Computed values

Within PBEsol, Cd3MnS4 in Amm2, orthorhombic (remark: another spin order may be lower) is found to have a total spin moment of 5.00 μB/formula unit. ThAuSn in Imm2, orthorhombic was studied in r2SCAN, where its net magnetic moment equals 0.00 μB/formula unit. Within r²SCAN+rVV10, ThTiBr4Cl4 in C2, monoclinic is found to have a total magnetic moment of 0.00 μB per formula unit. Within r²SCAN+D3, Ba2NiWO6 in Fm-3m (remark: in its own antiferromagnetic order) is found to have a magnetic moment of 0.00 μB/formula unit. Cs4Rb2Cr2O7 in P21/c, monoclinic was studied in r2SCAN, where its magnetic moment equals 0.00 μB/formula unit. BiRuFe2O6 in R3, rhombohedral was studied in PBE (remark: another spin order may be lower), where its net moment per formula unit equals 1.0 μB. Ti8TaW11N20 in Pm was studied in r2SCAN, where its total magnetic moment equals 0.00 μB per formula unit. Bi2O2(NO2)Cl in Cmm2, orthorhombic was studied in r2SCAN, where its magnetic moment equals 0.00 μB/formula unit.